- Cd2AsP (space group P21/c): r²SCAN+rVV10 cell volume per atom 22.4 Å3/atom
- Pd14CuTe (space group Amm2): r2SCAN cell volume per atom 15.1 Å3/atom